Computed values

[DFT-r2SCAN] monoclinic NiNbVO6 (C2/m, no. 12): wavenumber of the lowest optical phonon at the Γ point = 62 1/cm
[r²SCAN+rVV10] orthorhombic K2LiTaSe2S2 (Fmm2, no. 42): wavenumber of the lowest optical phonon at the Γ point = 62 1/cm, maximum zone-center phonon frequency with LO-TO splitting = 441 1/cm, mean infrared-active phonon frequency = 103 1/cm
[r²SCAN+rVV10] MgHgSe2 (Pmn21): wavenumber of the lowest optical phonon at the Γ point = 18 1/cm, maximum zone-center phonon frequency with LO-TO splitting = 315 1/cm